First-principles data

r²SCAN with spin–orbit coupling predicts that Fe3Au4 (I4/mmm) has a magnetocrystalline anisotropy constant of 1.34 MJ/m³, a magnetocrystalline anisotropy (MCA) of 0.30 meV per magnetic atom, an anisotropy field of 3.4 T, a hardness parameter κ of 1.30, a theoretical limit of the magnetic energy product (BH)_max of 198 kJ/m³ and a magnetic polarization J (spin only) of 1.00 T.
r²SCAN with spin–orbit coupling predicts that La3MnGa3Ge2 (P-62m) has a magnetocrystalline anisotropy constant of 0.11 MJ/m³ and a magnetocrystalline anisotropy (MCA) of 0.14 meV per magnetic atom.
r²SCAN with spin–orbit coupling gives La2ZnMnO6 (R-3) a magnetocrystalline anisotropy constant of 0.016 MJ/m³ and a magnetocrystalline anisotropy (MCA) of 0.012 meV per magnetic atom.
r²SCAN with spin–orbit coupling predicts that FeCo4 (R-3m) has a magnetocrystalline anisotropy constant of -0.45 MJ/m³, a magnetocrystalline anisotropy (MCA) of -0.031 meV per magnetic atom and a magnetic polarization J (spin only) of 2.21 T. Experimentally, Fe0.2Co0.8 (alloy) has a saturation moment per atom of 1.95 μB.
r²SCAN with spin–orbit coupling gives MgCrP2O7 (C2) a magnetocrystalline anisotropy constant of 0.56 MJ/m³ and a magnetocrystalline anisotropy (MCA) of 0.42 meV per magnetic atom.
r²SCAN with spin–orbit coupling gives TaMoCo6 (P-6m2) a magnetocrystalline anisotropy constant of 1.48 MJ/m³ and a magnetocrystalline anisotropy (MCA) of 0.14 meV per magnetic atom.
r²SCAN with spin–orbit coupling predicts that Ni12CuZn3 (P4/mmm) has a magnetocrystalline anisotropy constant of 0.23 MJ/m³, a magnetocrystalline anisotropy (MCA) of 0.021 meV per magnetic atom, an anisotropy field of 1.4 T, a hardness parameter κ of 1.33, a theoretical limit of the magnetic energy product (BH)_max of 32 kJ/m³ and a magnetic polarization J (spin only) of 0.40 T.
r²SCAN with spin–orbit coupling gives V2P2O7 (C2/m) a magnetocrystalline anisotropy constant of 0.046 MJ/m³ and a magnetocrystalline anisotropy (MCA) of 0.018 meV per magnetic atom.
r²SCAN with spin–orbit coupling predicts that SrMnCr2O8 (P-3m1) has a magnetocrystalline anisotropy constant of -0.076 MJ/m³, a magnetocrystalline anisotropy (MCA) of -0.085 meV per magnetic atom and a magnetic polarization J (spin only) of 0.33 T.
r²SCAN with spin–orbit coupling gives Co2PdPt3 (P4/mmm) a magnetocrystalline anisotropy constant of 4.71 MJ/m³, a magnetocrystalline anisotropy (MCA) of 1.2 meV per magnetic atom, a hardness parameter κ of 3.15, a theoretical limit of the magnetic energy product (BH)_max of 119 kJ/m³ and a magnetic polarization J (spin only) of 0.77 T.
r²SCAN with spin–orbit coupling predicts that Cs2ScV3F12 (R-3m) has a magnetocrystalline anisotropy constant of -0.22 MJ/m³, a magnetocrystalline anisotropy (MCA) of -0.14 meV per magnetic atom and a magnetic polarization J (spin only) of 0.31 T.
r²SCAN with spin–orbit coupling predicts that Sc3Mn2Si3 (Cmcm) has a magnetocrystalline anisotropy constant of 0.14 MJ/m³ and a magnetocrystalline anisotropy (MCA) of 0.059 meV per magnetic atom.
r²SCAN with spin–orbit coupling gives TlFe(AsO4)2 (I-4m2) a magnetocrystalline anisotropy constant of 0.051 MJ/m³ and a magnetocrystalline anisotropy (MCA) of 0.046 meV per magnetic atom.
r²SCAN with spin–orbit coupling gives BaLa2VO5 (Immm) a magnetocrystalline anisotropy constant of 0.038 MJ/m³ and a magnetocrystalline anisotropy (MCA) of 0.034 meV per magnetic atom.
r²SCAN with spin–orbit coupling predicts that Mn2Ni3As (R-3m) has a magnetocrystalline anisotropy constant of -0.69 MJ/m³, a magnetocrystalline anisotropy (MCA) of -0.16 meV per magnetic atom and a magnetic polarization J (spin only) of 1.42 T.
r²SCAN with spin–orbit coupling gives Fe2RhIr (P4/mmm) a magnetocrystalline anisotropy constant of 5.77 MJ/m³ and a magnetocrystalline anisotropy (MCA) of 0.96 meV per magnetic atom.